First-principles data

Calculations on the (100) surface of MgHg2Se2S (Cmc21) with band alignment (HSE06, as a correction to r2SCAN+rVV10) yield a height of the HSE06 conduction band edge above the water reduction level at pH 7 of -0.88 eV, a VBM offset below the O₂/H₂O redox level at pH 7 (HSE06) of 1.01 eV and a lower of the HER and OER driving forces at pH 7 for the most stable facet (HSE06) of -0.88 eV.